Calculated properties

trigonal Mo3 N4 Ti1 (P-3m1, trigonal) was studied in r²SCAN+SOC, where its unit cell volume equals 79.12 Å³ and its number of formula units Z equals 1.

Within PET-OMat-S (machine-learned potential), YHfPt4Ga2 (P-6m2) is found to have a cell volume V (8 atoms) of 145.6 Å³.

tetragonal Ba1 Mn1 Sb2 (I4/mmm, tetragonal) was studied in DFT (PBE), where its cell volume V equals 487.7 Å³ and its number of atoms in the cell equals 16.

Within DFT (r2SCAN), orthorhombic Co1 Mo1 Pt2 (Pmma, orthorhombic) is found to have a cell volume of 114.6 Å³, a number of formula units Z of 2 and a volume per atom of 14.33 Å³.

ErB2C2 (P4/mbm) was studied in DFT (r2SCAN), where its volume of the conventional unit cell equals 98.90 Å³ and its number of formula units Z equals 2.

triclinic Cl2 Cu1 Se6 (P-1, triclinic) was studied in DFT (r2SCAN), where its cell volume V equals 241.7 Å³ and its number of atoms in the cell equals 9.

SbAsO4 (Pnma) was studied in DFT (r2SCAN), where its cell volume equals 370.3 Å³ and its number of atoms in the cell equals 24.

alpha-Sm (R-3m) was studied in MS2, where its volume of the unit cell (hexagonal axes, 9 atoms) equals 288.0 Å³ and its volume per atom equals 32.00 Å³.

Within HSEsol+SOC, rhombohedral Cd1 Cu2 Sc4 Zn1 (R-3m, rhombohedral) is found to have a volume of the unit cell (hexagonal axes) of 441.0 Å³, a number of formula units Z of 3 and a volume per atom of 18.37 Å³.

Within r²SCAN+D4, pilsenite (Bi4Te3) (R-3m) is found to have a cell volume V (hexagonal axes) of 734.4 Å³ and a number of atoms in the cell of 21.

C15 CaAl2 (Fd-3m, cubic) was studied in DFT (PBEsol), where its unit cell volume (24 atoms) equals 500.3 Å³.

Within DFT (PBEsol), TiNi5 (Cmmm) is found to have a unit cell volume (12 atoms) of 131.6 Å³.

Within MACE-MPA-0 (machine-learned potential), NbCo5 (Cmmm) is found to have a cell volume V (12 atoms) of 142.7 Å³.

Within r²SCAN+rVV10, tetragonal Al4 Ni3 Ru1 (P4/mmm, tetragonal) is found to have a cell volume V of 96.58 Å³ and a number of atoms in the cell of 8.

monoclinic Al2 S3 (C2/m, monoclinic) was studied in rVV10, where its volume of the conventional unit cell equals 454.3 Å³ and its number of atoms in the cell equals 20.

Within DFT (r2SCAN), monoclinic Al12 Gd12 O35 (Pm, monoclinic) is found to have a unit cell volume (Z = 1) of 620.7 Å³.